[DFT (PBE)] Co₃Cu (Pm-3m): conventional cell volume = 44.74 Å³, number of atoms in the cell = 4
[DFT (PBEsol)] Mg₂PtSn (P6₃/mmc): volume of the conventional unit cell (Z = 2) = 154.7 Å³
[EAM (force field)] AgAl₅ (P4/mmm): unit cell volume (Z = 1) = 99.81 Å³
[r²SCANh] Ag₁₁Hg₆Ge₆SbS₂₄ (P1): conventional cell volume (Z = 1) = 1123 Å³, volume per atom = 23.39 Å³
[SevenNet-l3i5 (machine-learned potential)] CdIn₂Se₂Te₂ (C2): cell volume V = 476.8 Å³, number of formula units Z = 2
[DFT-LDA] CSi₁₁ (Pmm2): unit cell volume = 214.0 Å³, number of atoms in the cell = 12
[HSE06 hybrid DFT] Ta₄Ru₂NiAl₉ (P4mm): volume of the unit cell = 241.7 Å³, number of formula units Z = 1
[rSCAN] Y3Al2BN6 (P3m1): unit cell volume (12 atoms) = 162.6 Å³
[r2SCAN meta-GGA] Ca₂GaGe₃ (Fmmm): volume of the conventional unit cell = 1099 Å³, number of atoms in the cell = 48, volume per atom = 22.89 Å³
[DFT (PBEsol)] ordered Zr₀.₅Ti₀.₅Si₂ (Amm2): cell volume V (12 atoms) = 181.9 Å³
[r2SCAN meta-GGA] NbWCo₁₀ (P312): unit-cell volume (Z = 1) = 139.0 Å³, volume per atom = 11.59 Å³
[MACE-MPA-0 (machine-learned potential)] Sc₂O (P6₃mc): unit cell volume = 94.06 Å³, number of formula units Z = 2